First-principles data

Calculations on tetragonal InTiHf$_{2}$N [P4/mmm, No. 123] with r2SCAN yield an energy above the convex hull of 75 meV atom⁻¹, an atomization energy per atom of 5.82 eV atom⁻¹, an electronic density of states at the Fermi level N(E$_{F}$) of 0.32 per eV per atom, a γ$_{band}$ of 3.75 mJ/(mol K²), a crystal density of 10.63 g/cm3 and a ΔE$_{f}$ with SOC of -0.903 eV atom⁻¹.
Calculations on monoclinic AlIn$_{3}$N$_{4}$ [Cm, No. 8] with r2SCAN, harmonic yield an ω$_{upper}$/ω$_{lower}$ of the lowest phonon gap (r2SCAN, 1 if none) of 1.18, a r2SCAN-calculated energy of zero-point motion of 69.6 meV atom⁻¹ and a S$_{vib}$(298 K, r2SCAN) of 155.2 J/(mol K).
With r2SCAN+U+rVV10, we obtain for Rb3MnCr2Cl9 [P-3m1] an energy above the convex hull of 11 meV atom⁻¹, an electronic density of states at the Fermi level N(E$_{F}$) of 0.09 per eV per atom, a γ$_{band}$ of 3.3 mJ/(mol K²) and a crystal density of 3.29 g/cm3.
With r2SCAN, we obtain for tetragonal Al$_{4}$CON$_{2}$ [I$\bar{4}$2m, No. 121] a vibrational contribution to the entropy at 50 K of 1.6 J/(mol K), a vibrational contribution to the entropy at 100 K of 9.6 J/(mol K), a vibrational contribution to the entropy at 200 K of 46.4 J/(mol K), a vibrational contribution to the entropy at 298 K of 88.0 J/(mol K), a vibrational contribution to the entropy at 600 K of 195.2 J/(mol K) and a vibrational contribution to the entropy at 1000 K of 288.8 J/(mol K).
With r2SCAN+rVV10, we obtain for tetragonal Mg$_{2}$BaSb$_{2}$ [I4/mmm, No. 139] a constant-volume heat capacity (Cv, 50 K) of 53.5 J/(mol K), a constant-volume heat capacity (Cv, 100 K) of 88.0 J/(mol K), a constant-volume heat capacity (Cv, 200 K) of 112.0 J/(mol K), a constant-volume heat capacity (Cv, 298 K) of 118.5 J/(mol K), a constant-volume heat capacity (Cv, 600 K) of 123.0 J/(mol K) and a constant-volume heat capacity (Cv, 1000 K) of 124.0 J/(mol K).
Calculations on NiPt5Zn4 [P4/mmm] with PBEsol+DMFT yield an electronic specific-heat coefficient γ of 19.28 mJ/(mol K²).
With r2SCAN, we obtain for orthorhombic Zn$_{8}$Cu$_{2}$Pt [Imm2, No. 44] an energy above the convex hull of 76 meV atom⁻¹, an atomization energy per atom of 2.45 eV atom⁻¹, an electronic density of states at the Fermi level N(E$_{F}$) of 0.25 per eV per atom, a γ$_{band}$ of 6.5 mJ/(mol K²), a crystal density of 9.18 g/cm3 and a ΔE$_{f}$ with SOC of -0.153 eV atom⁻¹.
With r2SCAN, we obtain for tetragonal In$_{6}$AuLa [P4/mmm, No. 123] an energy above the convex hull of 63 meV atom⁻¹, an atomization energy per atom of 3.08 eV atom⁻¹, an electronic density of states at the Fermi level N(E$_{F}$) of 0.26 per eV per atom, a γ$_{band}$ of 4.88 mJ/(mol K²), a crystal density of 8.12 g/cm3 and a ΔE$_{f}$ with SOC of -0.366 eV atom⁻¹.
With PBEsol+DMFT, we obtain for orthorhombic Ag$_{5}$Ti$_{3}$ [Amm2, No. 38] an electronic specific-heat coefficient γ of 70.360 mJ/(mol K²).
Calculations on orthorhombic SnHf$_{2}$Sc [Cmcm, No. 63] (element: Sc) with PBEsol, harmonic, at constant volume yield a vibrational heat capacity at 298 K from PBEsol harmonic phonon calculations of 96.4 J/(mol K).
With r2SCAN, we obtain for crystalline CoSn$_{3}$ a relative formation volume ΔV$_{f}$/V$_{elements}$ of -11.6 %, a formation energy relative to the pure elements of -1.168 kJ/mol and a reaction energy for formation from competing phases of 1.16 kJ/mol.
Calculations on monoclinic Co$_{2}$Ti$_{3}$Si$_{4}$ [C2/m, No. 12] with r2SCAN yield an energy above the convex hull of 81 meV atom⁻¹, an atomization energy per atom of 5.34 eV atom⁻¹, an electronic density of states at the Fermi level N(E$_{F}$) of 0.40 per eV per atom, a γ$_{band}$ of 8.46 mJ/(mol K²) and a crystal density of 5.10 g/cm3.
With r2SCAN, we obtain for LaPd3Ga4 [P4/mmm] an energy above the convex hull of 101 meV atom⁻¹, an atomization energy per atom of 4.13 eV atom⁻¹, an electronic density of states at the Fermi level N(E$_{F}$) of 0.48 per eV per atom, a γ$_{band}$ of 8.96 mJ/(mol K²) and a crystal density of 8.10 g/cm3.
Calculations on tetragonal Ga$_{2}$Pd$_{5}$Y [I4/mmm, No. 139] with r2SCAN yield an energy above the convex hull of 10 meV atom⁻¹, an atomization energy per atom of 4.58 eV atom⁻¹, an electronic density of states at the Fermi level N(E$_{F}$) of 0.24 per eV per atom, a γ$_{band}$ of 4.48 mJ/(mol K²) and a crystal density of 9.96 g/cm3.
Calculations on monoclinic ZrO2 [P21/c] with r2SCAN yield a constant-volume heat capacity (Cv, 50 K) of 5.1 J/(mol K), a constant-volume heat capacity (Cv, 100 K) of 19.2 J/(mol K), a constant-volume heat capacity (Cv, 200 K) of 43.5 J/(mol K), a constant-volume heat capacity (Cv, 298 K) of 56.4 J/(mol K), a constant-volume heat capacity (Cv, 600 K) of 69.0 J/(mol K) and a constant-volume heat capacity (Cv, 1000 K) of 72.6 J/(mol K). Experimentally, it has a heat capacity of 56.1 J/(mol K) (baddeleyite, 298 K).
With r2SCAN, we obtain for tetragonal Au$_{3}$AcSi [I4mm, No. 107] an energy above the convex hull of 0.0 meV atom⁻¹, an atomization energy per atom of 4.38 eV atom⁻¹, an electronic density of states at the Fermi level N(E$_{F}$) of 0.45 per eV per atom, a γ$_{band}$ of 5.25 mJ/(mol K²), a crystal density of 12.82 g/cm3 and a ΔE$_{f}$ with SOC of -0.708 eV atom⁻¹.
With r2SCAN+rVV10, we obtain for r-boron nitride (BN) [R3m, No. 160] a constant-volume heat capacity (Cv, 50 K) of 1.4 J/(mol K), a constant-volume heat capacity (Cv, 100 K) of 4.8 J/(mol K), a constant-volume heat capacity (Cv, 200 K) of 12.2 J/(mol K), a constant-volume heat capacity (Cv, 298 K) of 19.4 J/(mol K), a constant-volume heat capacity (Cv, 600 K) of 35.0 J/(mol K) and a constant-volume heat capacity (Cv, 1000 K) of 43.2 J/(mol K). As measured, it has a heat capacity of 20.71 J/(mol K) (r-BN, 300 K).
With r2SCAN, we obtain for tetragonal Al$_{3}$AuSc$_{4}$ [P4/mmm, No. 123] an energy above the convex hull of 30 meV atom⁻¹, an atomization energy per atom of 4.35 eV atom⁻¹, an electronic density of states at the Fermi level N(E$_{F}$) of 0.56 per eV per atom, a γ$_{band}$ of 10.56 mJ/(mol K²), a crystal density of 4.92 g/cm3 and a ΔE$_{f}$ with SOC of -0.566 eV atom⁻¹.
With r2SCAN+U, we obtain for triclinic CrVP$_{2}$O$_{8}$F$_{2}$ [P$\bar{1}$, No. 2] a vibrational contribution to the entropy at 50 K of 10 J/(mol K), a vibrational contribution to the entropy at 100 K of 43 J/(mol K), a vibrational contribution to the entropy at 200 K of 132 J/(mol K), a vibrational contribution to the entropy at 298 K of 213 J/(mol K), a vibrational contribution to the entropy at 600 K of 403 J/(mol K) and a vibrational contribution to the entropy at 1000 K of 566 J/(mol K).
With r2SCAN, we obtain for tetragonal TiW$_{3}$ [P4/mmm, No. 123] a minimum optical phonon frequency ω$_{min}$ at the Γ point (imaginary modes negative) of 141.9 cm⁻¹, an average linear thermal expansion coefficient at 300 K of 5.407 ppm/K, a Grüneisen parameter at 300 K of 1.681, an isobaric heat capacity at 300 K of 96.44 J/(mol K) and an entropy S at T = 298.15 K of 128.00 J/(mol K).
With PET-MAD, harmonic, at constant volume, on a structure that the potential relaxed and DFT didn't, we obtain for MgWAg2 [P4/nmm] a constant-volume heat capacity C$_{V}$ at 298 K (MLIP, harmonic approximation) of 95.2 J/(mol K).
Calculations on monoclinic Ir$_{3}$Ru$_{2}$Fe [P2$_{1}$/m, No. 11] with r2SCAN yield an energy above the convex hull of 77 meV atom⁻¹, an atomization energy per atom of 6.46 eV atom⁻¹, an electronic density of states at the Fermi level N(E$_{F}$) of 0.94 per eV per atom, a γ$_{band}$ of 13.32 mJ/(mol K²), a crystal density of 16.91 g/cm3 and a ΔE$_{f}$ with SOC of -0.031 eV atom⁻¹.
Calculations on hexagonal Ni$_{5}$Ir [P$\bar{6}$2m, No. 189] with PBEsol+DMFT yield an electronic specific-heat coefficient γ of 53.568 mJ/(mol K²).
Calculations on hexagonal In$_{3}$AgPt$_{2}$Y$_{3}$ [P$\bar{6}$2m, No. 189] with r2SCAN yield an energy above the convex hull of 0.0 meV atom⁻¹, an atomization energy per atom of 4.69 eV atom⁻¹, an electronic density of states at the Fermi level N(E$_{F}$) of 0.44 per eV per atom, a γ$_{band}$ of 9.36 mJ/(mol K²), a crystal density of 9.30 g/cm3 and a ΔE$_{f}$ with SOC of -0.931 eV atom⁻¹.
With r2SCAN, we obtain for monoclinic Cu$_{3}$NaF$_{7}$ [C2/c, No. 15] a constant-volume heat capacity (Cv, 50 K) of 53 J/(mol K), a constant-volume heat capacity (Cv, 100 K) of 125 J/(mol K), a constant-volume heat capacity (Cv, 200 K) of 204 J/(mol K), a constant-volume heat capacity (Cv, 298 K) of 235 J/(mol K), a constant-volume heat capacity (Cv, 600 K) of 263 J/(mol K) and a constant-volume heat capacity (Cv, 1000 K) of 271 J/(mol K).
Calculations on OsAsP [Pmn21] with r2SCAN, harmonic, at constant volume yield a harmonic vibrational heat capacity at 298 K calculated with r2SCAN of 65.4 J/(mol K).
Calculations on monoclinic rubidium hexatitanate (Rb2Ti6O13) [C2/m, No. 12] with r2SCAN yield a constant-volume heat capacity (Cv, 50 K) of 55 J/(mol K), a constant-volume heat capacity (Cv, 100 K) of 155 J/(mol K), a constant-volume heat capacity (Cv, 200 K) of 315 J/(mol K), a constant-volume heat capacity (Cv, 298 K) of 397 J/(mol K), a constant-volume heat capacity (Cv, 600 K) of 483 J/(mol K) and a constant-volume heat capacity (Cv, 1000 K) of 508 J/(mol K).
With r2SCAN, we obtain for PtIn$_{2}$:Sn (1 Sn_In per 14 In sites) a relative formation volume ΔV$_{f}$/V$_{elements}$ of -3.44 %, a formation energy relative to the pure elements of -0.608 eV/atom and a reaction energy for formation from competing phases of -0.0068 eV/atom.
Calculations on Ta2W [I4/mmm] with r2SCAN yield an energy above the convex hull of 0.0 meV atom⁻¹, an atomization energy per atom of 8.04 eV atom⁻¹, an electronic density of states at the Fermi level N(E$_{F}$) of 0.89 per eV per atom, a γ$_{band}$ of 6.33 mJ/(mol K²), a crystal density of 17.53 g/cm3 and a ΔE$_{f}$ with SOC of -0.076 eV atom⁻¹.
Calculations on orthorhombic IrYSi [Pnma, No. 62] with r2SCAN yield a vibrational contribution to the entropy at 50 K of 9.0 J/(mol K), a vibrational contribution to the entropy at 100 K of 30.9 J/(mol K), a vibrational contribution to the entropy at 200 K of 68.4 J/(mol K), a vibrational contribution to the entropy at 298 K of 94.5 J/(mol K), a vibrational contribution to the entropy at 600 K of 144.6 J/(mol K) and a vibrational contribution to the entropy at 1000 K of 182.4 J/(mol K).
Calculations on Cs2CdBr4 [Pnma] with r2SCAN+rVV10 yield a constant-volume heat capacity (Cv, 50 K) of 121.8 J/(mol K), a constant-volume heat capacity (Cv, 100 K) of 153.3 J/(mol K), a constant-volume heat capacity (Cv, 200 K) of 168.0 J/(mol K), a constant-volume heat capacity (Cv, 298 K) of 171.5 J/(mol K), a constant-volume heat capacity (Cv, 600 K) of 173.6 J/(mol K) and a constant-volume heat capacity (Cv, 1000 K) of 174.3 J/(mol K).
With r2SCAN, we obtain for tetragonal InRh$_{5}$Y$_{4}$ [P4/mmm, No. 123] an energy above the convex hull of 44 meV atom⁻¹, an atomization energy per atom of 5.41 eV atom⁻¹, an electronic density of states at the Fermi level N(E$_{F}$) of 0.42 per eV per atom, a γ$_{band}$ of 10.0 mJ/(mol K²) and a crystal density of 8.51 g/cm3.